Calculated properties

Task: estimate the r2SCAN+rVV10 with HSE06 band edges result for a film of ZnTiO3(0001) [R-3] on Li2O(111) [Fm-3m].
Answer: valence offset (film less substrate) -0.63 eV and conduction offset (film less substrate) -2.53 eV

Q: What does r²SCAN give for orthorhombic In1 O6 Rb1 Se2 [Pnma, no. 62]?
A: The elastic constant (C11) is 54.7 GPa, the elastic constant (C12) is 32.1 GPa, the elastic constant (C13) is 22.7 GPa, the elastic constant (C22) is 133 GPa, the elastic constant (C23) is 23.2 GPa and the elastic constant (C33) is 31.8 GPa.

Q: What does r2SCAN+U give for the (11-20) face of hexagonal Co3 Li2 Nb1 O8 [P6_3mc, no. 186] (spin-unpolarized)?
A: The surface energy is 1.51 J/m².

Task: estimate the r²SCAN result for triclinic Cu1 O8 Sr1 W2 [P-1, no. 2].
Answer: hole mass (at 21° from the normal to the ac plane) 0.93 m_e and hole mass (at 5° from a) 3.9 m_e

Task: estimate the r²SCAN result for orthorhombic Bi1 O4 Sc1 [Cmmm, no. 65].
Answer: quadrupole coupling size (Sc) 14.8 MHz and highest NQR line (Sc) 3.16 MHz

Task: estimate the r²SCAN result for Mn2NiIn3 [P4/mmm] (+1% biaxial strain in the (110) plane).
Answer: density of states within about 0.2 eV of the Fermi level 0.516 states/eV per atom, spin polarisation near the Fermi level -37.93 % and largest spin moment on one atom 3.576 μB

Task: estimate the r²SCAN result for hexagonal Al3 Pd2 Sm1 [P6/mmm, no. 191].
Answer: resistivity at 300 K (a) 17 μΩ cm and resistivity at 300 K (c) 12 μΩ cm

Task: estimate the r²SCAN result for tetragonal Cd1 Se2 Sn1 [P4/mmm, no. 123] (cell parameters taken from CdPbSe2).
Answer: density of states within about 0.2 eV of the Fermi level 0.163 states/eV per atom and mean Fermi velocity 7.324 10⁵ m/s

Task: estimate the r²SCAN result for hexagonal S2 Sn1 Ta1 [P-6m2, no. 187].
Answer: width of hyperbolic range 0.27 eV and mean interband ε2 from 800 to 2500 nm 9.5

Task: estimate the HSE06 result for RbAuSeTe2 [C2/c].
Answer: calculated smallest direct gap 1.285 eV

Task: estimate the optPBE-vdW result for trigonal Au2 Cu1 Ni2 Pd1 Sn4 [P3m1, no. 156] (1/1 superlattice) (remark: doubtful: it includes the strain energy of another functional's geometry).
Answer: formation energy -0.12 eV per atom

Q: What does r²SCAN give for β-cristobalite SiO2 [I-42d, no. 122] (biaxially strained by +4.5% in the (100) plane)?
A: The energy relative to the unstrained cell is 18.08 meV/atom and the mean in-plane stress, positive in tension is 4.459 GPa.

Q: What does r2SCAN+U give for triclinic Mn1 O3 V1 [P-1, no. 2] (for T = 600 K)?
A: The frequency below which heat is carried (50%) is 82 cm-1 and the frequency below which heat is carried (90%) is 266 cm-1.

Task: estimate the r2SCAN+rVV10 result for orthorhombic Cl2 Hg1 [Cmc2_1, no. 36] (remark: doubtful).
Answer: hole mass (harmonic mean over directions) 2.869 m_e

Task: estimate the r²SCAN result for rhombohedral F3 Ga1 [R-3c, no. 167] (for T = 300 K).
Answer: frequency below which heat is carried in 100 nm grains (50%) 97 cm-1 and frequency below which heat is carried in 100 nm grains (90%) 284 cm-1

Task: estimate the r²SCAN result for cubic Rh1 Zn6 [Fm-3m, no. 225].
Answer: mean Bader basin volume (Rh) 17.6 Å³ and mean Bader basin volume (Zn) 14.4 Å³

Q: What does r²SCAN give for Ca3N2 [C2/m]?
A: The density is 2.67 g/cm³, the energy above competing phases is 59 meV/atom and the cohesive energy is 4.06 eV/atom.
When Ca3N2 (γ) is measured, the density is 2.63 g/cm³ (X-ray).

Q: What does PBEsol+DMFT give for trigonal Hf2 Nb1 Se2 Te4 [P3m1, no. 156] (biaxially strained by +1.5% in the (0001) plane)?
A: The largest lasting moment of a d shell in the paramagnet is 0.298 μB, the largest instantaneous moment of a d shell is 1.795 μB and the mass enhancement of the quasiparticles is 1.147.

Q: What does HSE06 give for free carriers (electrons) in tetragonal Ho1 O4 V1 [I4_1/amd, no. 141]?
A: The Seebeck coefficient at 600 K (doping 1e+18 per cm³) is -599 μV/K, the Seebeck coefficient at 600 K (doping 1e+19 per cm³) is -401 μV/K, the Seebeck coefficient at 600 K (doping 1e+20 per cm³) is -211 μV/K and the Seebeck coefficient at 600 K (doping 1e+21 per cm³) is -69 μV/K.

Q: What does r2SCAN+rVV10 give for C8H8NO9Pr [P-1]?
A: The elastic constant (C44) is 12.7 GPa, the elastic constant (C55) is 12.6 GPa, the elastic constant (C66) is 25.2 GPa, the elastic constant (C14) is 5.9 GPa, the elastic constant (C15) is 4.7 GPa and the elastic constant (C16) is 2.4 GPa.

Task: estimate the HSE06 result for rhombohedral O6 Pb1 Rb2 Se2 [R-3m, no. 166].
Answer: calculated band gap 4.33 eV

Q: What does r²SCAN give for the (100) face of tetragonal Al2 Zr3 [P4_2/mnm, no. 136] (outermost layer 2 Zr, subsurface 2 Al)?
A: The work function is 3.50 eV.

Q: What does r²SCAN give for tetragonal Al2 La3 [P4/mbm, no. 127]?
A: The mean Bader charge (La) is 0.92 e and the mean Bader charge (Al) is -1.38 e.

Q: What does r²SCAN give for Ni5RhSe8 [F-43m]?
A: The states at the Fermi level per eV per atom of its element (Ni 3d) is 0.47, the states at the Fermi level per eV per atom of its element (Rh 4d) is 0.51 and the states at the Fermi level per eV per atom of its element (Se 4p) is 0.34.

Task: estimate the r²SCAN result for orthorhombic Al3 Ir2 [Immm, no. 71].
Answer: volume 13.8 Å³ per atom

Task: estimate the r2SCAN+rVV10 result for orthorhombic Ca1 La4 P5 [Immm, no. 71].
Answer: elastic constant (C11) 115 GPa, elastic constant (C12) 34.0 GPa, elastic constant (C13) 64.4 GPa, elastic constant (C22) 146 GPa, elastic constant (C23) 35.9 GPa and elastic constant (C33) 110 GPa

Q: What does r2SCAN+rVV10 give for the (211) face of cubic Br6 Cs2 Na1 Sb1 [Fm-3m, no. 225]?
A: The surface energy is 0.28 J/m².

Q: What does r2SCAN+rVV10 give for amorphous 53.8In2O3-38.5SnO2-7.7GeO2 (mol%) (remark: a learned potential made the glass; this method failed its lab check; its conductivities tend to be low)?
A: The Allen-Feldman thermal conductivity (100 K) is 0.433 W/(m K), the Allen-Feldman thermal conductivity (150 K) is 0.564 W/(m K), the Allen-Feldman thermal conductivity (200 K) is 0.654 W/(m K), the Allen-Feldman thermal conductivity (250 K) is 0.716 W/(m K), the Allen-Feldman thermal conductivity (400 K) is 0.811 W/(m K) and the Allen-Feldman thermal conductivity (500 K) is 0.839 W/(m K).

Q: What does HSE06 give for Pb3Se2Te [P2/m]?
A: The shortest distance between two atoms is 3.061 Å.

Q: What does r²SCAN give for tetragonal C2 Cu1 Rb1 [P4/mmm, no. 123]?
A: The electron mass (in the ab plane) is 1.1 m_e and the electron mass (along c) is 0.27 m_e.

Q: What does r2SCAN+rVV10 give for monoclinic Se6 U2 V1 [C2/m, no. 12]?
A: The sizes of spin moments (with spin-orbit coupling, U) is 1.57 μB, the sizes of spin moments (with spin-orbit coupling, V) is 1.76 μB and the net spin moment (with spin-orbit coupling) is 4.80 μB per formula unit.

Q: What does r²SCAN give for monoclinic Cu2 S1 Si1 Te3 Zn1 [Cm, no. 8]?
A: The elastic constant (C44) is 40.4 GPa, the elastic constant (C55) is 41.4 GPa, the elastic constant (C66) is 19.5 GPa, the elastic constant (C15) is -0.8 GPa, the elastic constant (C25) is 0.0 GPa and the elastic constant (C35) is -1.0 GPa.